Simulation summary

Calculations on the Bi12Ir4Sr (110) surface (space group No. 204) with r2SCAN+rVV10 yield a work function Φ of 4.4 eV.
Calculations on the Cr8P5 (010) surface (space group No. 38) (top layer P, then Cr) with r2SCAN yield a work function Φ of 4.5 eV.
Calculations on the (111) surface of CuSbF6 (copper(I) hexafluoroantimonate) (space group No. 225) (top layer half a layer of Cu, then 3 F) with r2SCAN yield a work function Φ of 5.6 eV.
Calculations on the Ni3Mg2Si Laves phase (10-11) surface (top layer Mg, then Ni) with r2SCAN yield a work function Φ of 4.0 eV.
Calculations on a freestanding sheet of Sn2TiSe6 (+4% equibiaxial in-plane strain) with PBEsol yield a work function Φ of 5.9 eV.
Calculations on a thin film exposing the (10-10) face of Rh3MgCa2 (about 10 Å thick, orientation given in the ordered crystal's axes, with lanthanum in place of the outermost calcium) with rev-vdW-DF2 yield a work function Φ of 3.1 eV.
With r2SCAN+rVV10, we obtain for the (20-1) surface of CrTi2Se6 (space group C2/m) (ending in 3 Se over CrTi2) a work function Φ of 6.0 eV.
Calculations on a Sb atom occupying a S lattice site (Sb_S) (site 3 of 3) in a sheet of ordered PtS1.5Se0.5 (1 in every 18 substituted) with PBEsol (remark: doubtful) yield a work function Φ of 5.9 eV.